Simulation summary

| crystal | symmetry | case | functional | theoretical minimum direct band gap [eV] |
|---|---|---|---|---|
| (11-20) SrGeF6 surface | R-3m, No. 166 | 3.6 Å thick layer | HSE | 8.509 |